crystal	space group	case	theory	remark	result
melilite-type strontium zinc silicate	-	T = 600 K	DFT-r2SCAN	-	50% quantile of the κL-weighted phonon frequency distribution for a 100 nm grain size 56 1/cm; 90% quantile of the κL-weighted phonon frequency distribution for a 100 nm grain size 267 1/cm
Sr2CuF8	C2/m	-	DFT-HSE06	-	calculated bandgap Eg for a single spin orientation 2.94 eV
Cu(111) on top of LaAlO3(10−10)	-	-	r²SCAN+rVV10	this method failed a lab check: a work of adhesion's change between two substrates	work of separation W_sep 0.96 J/m²; work of adhesion (lesser of the work of separation and twice the metal surface energy) 0.96 J/m²; wetting angle θ 119 deg
GaAl2As3	P3m1	ε_biax = +0.8% in the (11-20) plane	DFT-PBEsol	-	unit-cell parameter a 4.041 Å; lattice parameter c 9.925 Å; density 4.149 g/cc; average distance from each atom to its closest neighbor 2.467 Å; minimum distance from Ga to its nearest neighbors 2.470 Å; distance from gallium to the furthest atom in its first coordination sphere 2.480 Å
Ba4Au3Al	Pmm2	-	DFT-r2SCAN	-	volume-normalized absorption cross section of a small nanosphere in water (400–700 nm) 35 μm²/μm³; volume-normalized absorption cross section of a small nanosphere in water (700–1350 nm) 8.9 μm²/μm³
Rh3IrPt4	I4/mmm	-	DFT-r2SCAN	-	reflectivity for light of wavelength 450 nm 76 %; reflectivity for light of wavelength 550 nm 78 %; reflectivity for light of wavelength 633 nm 80 %; reflectivity for light of wavelength 650 nm 80 %
alpha-quartz-type gallium arsenate	-	gallium self-interstitial (Ga_i)	r²SCAN with HSE06 band edges	further charges may be stable	number of unpaired electrons (q = +3) 0.00; number of unpaired electrons (q = +2) 1; number of unpaired electrons (q = +1) 0.00
HgCd3Se4	P-43m	(110) surface plane, outermost layer Cd2Se2, subsurface HgCdSe2 and, on the other side, outermost layer HgCdSe2, subsurface Cd2Se2	r²SCAN+rVV10	-	surface energy averaged over both terminations 0.43 J/m²; isotropic part of the mean tensile surface stress 0.3 N/m
LaPtAg	Pmma	-	DFT-r2SCAN	-	plasma frequency ωp 3.93 eV; root-mean-square Fermi velocity 4.88 ×10⁵ m/s; ρλ 16.7 ×10⁻¹⁶ Ω m²; plasma frequency along the direction where it is lowest 3.24 eV; highest plasma frequency ωp in any direction 4.35 eV; product of bulk resistivity and mean free path (ρ0λ) along the optimal axis 13.8 ×10⁻¹⁶ Ω m²
stannite Cu2ZnSiTe4	I-42m	-	DFT-r2SCAN	-	formation energy -0.23 eV/atom
CsSrPSe4	P2_1/m	-	r²SCAN+rVV10	-	energy above the convex hull 0.0 meV per atom; cohesive energy per atom 3.66 eV/atom; density 4.27 g/cc
Ba3Bi2Te2S4	R-3m	-	vdW-DF-cx	-	density 5.82 g/cc; energy above the convex hull of competing phases 25 meV per atom
Hf3P2	Pnma	(013) surface, ending in P over P and 2 Hf	DFT-r2SCAN	-	scalar surface stress ½ Tr f (positive if tensile) 2.2 N/m
rutile tin dioxide	P4_2/mnm	platinum replacing tin (Pt_Sn)	r²SCAN with HSE06 band edges	-	ZPL (e⁻ capture at q = +1) 1.62 eV; E_rel (e⁻ capture at q = +1) 0.58 eV; average phonon energy ⟨ħω⟩ for electron trapping at a defect of charge +1 80 meV; lower bound on the Huang–Rhys factor S for electron capture in charge state +1 7.3; classical CC-diagram barrier to nonradiative electron trapping by a defect of charge +1 0.47 eV; peak emission energy Eem for electron capture at charge +1 (if radiative) 1.04 eV
Y2Cu2O2TeSe	P4mm	-	HSE06 with spin–orbit coupling	-	thermopower of the undoped material at 900 K assuming DOS-proportional scattering -898 uV/K
MnIrP8	P-1	-	DFT-PBEsol	-	bulk modulus B0 162 GPa
ZnInGaSe4	I-4	(110) surface plane, outermost layer a half layer of InSe2, subsurface Se, from the bulk band edges	DFT-HSE06	-	surface EA 4.14 eV
C12H13NO5	P-1	-	r²SCAN+rVV10	-	energy above the convex hull 178 meV per atom; cohesive energy per atom 4.97 eV/atom; density 1.51 g/cc
strontium nitrate (Sr(NO3)2)	Pa-3	chlorine replacing oxygen (Cl_O)	DFT-HSE06	-	(+/0) donor level above the valence band 2.41 eV; (+/0) donor level below the conduction band 3.47 eV; (0/−) acceptor level above the valence band 2.96 eV; (0/−) acceptor level below the conduction band 2.92 eV
Er2NiIn2Sn4	Cmmm	-	r²SCAN+rVV10	4f moments left out	total magnetic moment per atom 0.00 μB/atom
C16H48Si8	P-1	-	r²SCAN+rVV10	-	elastic stiffness C44 3.2 GPa; elastic stiffness C55 3.2 GPa; elastic stiffness C66 4.8 GPa; elastic stiffness C14 0.3 GPa; elastic stiffness C15 0.1 GPa; elastic stiffness C16 0.5 GPa
CaNi(CO3)2	R-3	(10-14) surface plane, outermost layer O, subsurface O and C	r²SCAN+U	-	magnetic moment within the atomic spheres of the uppermost Ni atoms 1.70 μ_B
Sc3Co2Ga7	P2/m	-	DFT-r2SCAN	-	total magnetic moment per atom 0.00 μB/atom
Ba2CuSi2O7	P-421m	-	r²SCAN+U	-	bulk modulus B0 93 GPa